Calculated properties

HSE06+D3 run on orthorhombic calcium stannate finished: unit cell volume (Z = 4) = 240.6 Å³
DFT-r2SCAN run on monoclinic Na2(SH)I (P21/m) finished: unit cell volume (Z = 2) = 234.9 Å³, volume per atom = 23.49 Å³
DFT-r2SCAN run on tetragonal zinc selenate (I-4) finished: unit cell volume (Z = 2) = 200.6 Å³
DFT-r2SCAN run on tetragonal LaGa2 (I41/amd) finished: volume of the unit cell = 285.5 Å³, number of formula units Z = 4, volume per atom = 23.79 Å³
PET-OMAD-S (machine-learned potential) run on CsCl-type RhIn finished: cell volume = 32.41 Å³, number of formula units Z = 1
r2SCAN+rVV10 run on rhombohedral Sb16Te3 (R-3m) finished: volume of the conventional unit cell (hexagonal axes) = 1786 Å³, number of atoms in the cell = 57
DFT-PBE run on MoNbCN (Pmm2) finished: cell volume (8 atoms) = 86.54 Å³
optB86b-vdW run on ZrTi (P-3m1) finished: unit cell volume = 79.53 Å³, number of formula units Z = 2
DFT-PBEsol run on monoclinic TaVSe5 (Pm) finished: unit cell volume (Z = 1) = 194.0 Å³
DFT-PBE run on tetragonal antimony(III) oxyfluoride (P-421m) finished: unit cell volume (Z = 4) = 188.3 Å³
DFT-r2SCAN run on Y3Ru2Zn (P4/mmm) finished: conventional cell volume (Z = 1) = 124.0 Å³
r2SCAN+rVV10 run on monoclinic Mn2Sc2Se5 (C2/m) finished: unit cell volume (Z = 8) = 1580 Å³, volume per atom = 21.94 Å³